First-principles data

| Compound | Symmetry | Theory | Result |
|---|---|---|---|
| Ce2C2Cl | C2/c | DFT-r2SCAN | chlorine 3p occupation number per atom 5.4; band center ε_3p − EF of occupied Cl states -6.27 eV |
| Tl2AgCuBr6 | P2_1/c | r2SCAN+U+rVV10 | thallium 6s occupation number per atom 2.0; band center ε_6s − EF of occupied Tl states -3.74 eV; thallium 6p occupation number per atom 0.8; silver 4d occupation number per atom 9.6; band center ε_4d − EF of occupied Ag states -3.79 eV; copper 3d occupation number per atom 9.6 |
| C14H12O8S4 | P-1 | r2SCAN+rVV10 | carbon 2p occupation number per atom 2.3; occupied C 2p band centre relative to the VBM -6.79 eV; hydrogen 1s occupation number per atom 0.6; occupied H 1s band centre relative to the VBM -6.50 eV; oxygen 2p occupation number per atom 4.3; occupied O 2p band centre relative to the VBM -5.62 eV |
| TaNiIrAl | F-43m | DFT-r2SCAN | aluminum 3p occupation number per atom 2.5; band center ε_3p − EF of occupied Al states -4.37 eV |
| (NH4)3Al2(PO4)3 | C2/c | DFT-r2SCAN | nitrogen 2p occupation number per atom 4.2; occupied N 2p band centre relative to the VBM -7.10 eV; hydrogen 1s occupation number per atom 0.5; occupied H 1s band centre relative to the VBM -7.20 eV; aluminum 3p occupation number per atom 0.7; occupied Al 3p band centre relative to the VBM -5.02 eV |
| TiTaMnRu | P4mm | DFT-r2SCAN | titanium 3d occupation number per atom 2.8; band center ε_3d − EF of occupied Ti states -2.37 eV; tantalum 5d occupation number per atom 3.9; band center ε_5d − EF of occupied Ta states -3.18 eV; manganese 3d occupation number per atom 6.0; band center ε_3d − EF of occupied Mn states -1.83 eV |
| Zr2Fe2Ga | P4/mbm | DFT-r2SCAN | zirconium 4d occupation number per atom 3.2; band center ε_4d − EF of occupied Zr states -2.22 eV; iron 3d occupation number per atom 6.8; band center ε_3d − EF of occupied Fe states -2.51 eV; gallium 4s occupation number per atom 1.2; band center ε_4s − EF of occupied Ga states -6.77 eV |
| CrTi6S12 | C2/m | DFT-r2SCAN | chromium 3d occupation number per atom 4.8; band center ε_3d − EF of occupied Cr states -2.91 eV; titanium 3d occupation number per atom 2.7; band center ε_3d − EF of occupied Ti states -3.54 eV; sulfur 3p occupation number per atom 4.6; band center ε_3p − EF of occupied S states -3.74 eV |
| SrYGa3 | Cmcm | DFT-r2SCAN | yttrium 4d occupation number per atom 1.8; band center ε_4d − EF of occupied Y states -1.54 eV; gallium 4s occupation number per atom 1.1; band center ε_4s − EF of occupied Ga states -6.36 eV; gallium 4p occupation number per atom 2.6; band center ε_4p − EF of occupied Ga states -1.95 eV |
| Pd5Al2Ge | Pbam | DFT-r2SCAN | palladium 4d occupation number per atom 9.3; band center ε_4d − EF of occupied Pd states -3.71 eV; aluminum 3p occupation number per atom 2.0; band center ε_3p − EF of occupied Al states -4.16 eV; germanium 4s occupation number per atom 1.3; band center ε_4s − EF of occupied Ge states -9.92 eV |
| BaCe4S8 | C2/m | r2SCAN+rVV10 | barium 5p occupation number per atom 6.0; band center ε_5p − EF of occupied Ba states -13.12 eV; cerium 5d occupation number per atom 1.9; cerium 4f occupation number per atom 1.1; band center ε_4f − EF of occupied Ce states -0.84 eV; sulfur 3p occupation number per atom 4.7 |
| Ga(OH)3 | R-3 | DFT-r2SCAN | gallium 4s occupation number per atom 0.5; occupied Ga 4s band centre relative to the VBM -5.83 eV; gallium 4p occupation number per atom 0.8; occupied Ga 4p band centre relative to the VBM -3.52 eV; oxygen 2p occupation number per atom 5.0; occupied O 2p band centre relative to the VBM -2.48 eV |
| CaBiTiO5 | P2_1/c | DFT-r2SCAN | oxygen 2p occupation number per atom 5.0; band center ε_2p − EF of occupied O states -2.85 eV |
| Sc4Ni3Ga | R-3m | DFT-r2SCAN | gallium 4p occupation number per atom 2.8; band center ε_4p − EF of occupied Ga states -2.39 eV |
| YAu4In | Cmmm | DFT-r2SCAN | yttrium 4d occupation number per atom 2.3; band center ε_4d − EF of occupied Y states -3.08 eV; gold 5d occupation number per atom 9.6; band center ε_5d − EF of occupied Au states -4.69 eV; indium 5s occupation number per atom 1.3; band center ε_5s − EF of occupied In states -6.05 eV |
| Ba2Cu3Al5 | Ibam | DFT-r2SCAN | barium 5p occupation number per atom 5.9; band center ε_5p − EF of occupied Ba states -13.16 eV; copper 3d occupation number per atom 9.7; band center ε_3d − EF of occupied Cu states -3.15 eV; aluminum 3p occupation number per atom 2.5; band center ε_3p − EF of occupied Al states -2.45 eV |
| manganese hydrazinium sulfate | P-1 | r2SCAN+U+rVV10 | sulfur 3p occupation number per atom 1.2; occupied S 3p band centre relative to the VBM -7.30 eV; oxygen 2p occupation number per atom 4.9; occupied O 2p band centre relative to the VBM -4.08 eV |
| CsLiUCl5 | C2/c | r2SCAN+U | cesium 5p occupation number per atom 6.0; occupied Cs 5p band centre relative to the VBM -8.72 eV; uranium 6d occupation number per atom 1.6; uranium 5f occupation number per atom 3.2; occupied U 5f band centre relative to the VBM -0.15 eV; chlorine 3p occupation number per atom 5.5 |
| La2NiSiN | P2_1/m | DFT-r2SCAN | silicon 3p occupation number per atom 3.1; band center ε_3p − EF of occupied Si states -1.79 eV; nitrogen 2p occupation number per atom 4.0; band center ε_2p − EF of occupied N states -3.19 eV |
| PtTiS4 | P2/m | r2SCAN+rVV10 | platinum 5d occupation number per atom 8.2; occupied Pt 5d band centre relative to the VBM -4.26 eV; titanium 3d occupation number per atom 2.5; occupied Ti 3d band centre relative to the VBM -3.16 eV; sulfur 3p occupation number per atom 4.5; occupied S 3p band centre relative to the VBM -3.04 eV |
| Rb2SiTe3O12 | R-3m | DFT-r2SCAN | tellurium 5p occupation number per atom 1.3; occupied Te 5p band centre relative to the VBM -6.19 eV; oxygen 2p occupation number per atom 5.1; occupied O 2p band centre relative to the VBM -2.78 eV |
| Ni2PdAs | Cmcm | DFT-r2SCAN | nickel 3d occupation number per atom 8.9; band center ε_3d − EF of occupied Ni states -1.86 eV; palladium 4d occupation number per atom 9.2; band center ε_4d − EF of occupied Pd states -3.16 eV; arsenic 4s occupation number per atom 1.6; band center ε_4s − EF of occupied As states -12.88 eV |
| Sc5Mg2Rh2Ga | P4/mbm | DFT-r2SCAN | scandium 3d occupation number per atom 1.9; band center ε_3d − EF of occupied Sc states -1.69 eV; rhodium 4d occupation number per atom 8.5; band center ε_4d − EF of occupied Rh states -2.81 eV; gallium 4s occupation number per atom 1.3; band center ε_4s − EF of occupied Ga states -6.31 eV |
| KTl2SbI6 | R3 | r2SCAN+rVV10 | potassium 3p occupation number per atom 6.0; occupied K 3p band centre relative to the VBM -13.14 eV; thallium 6s occupation number per atom 2.0; occupied Tl 6s band centre relative to the VBM -3.90 eV; thallium 6p occupation number per atom 0.9; antimony 5s occupation number per atom 2.0 |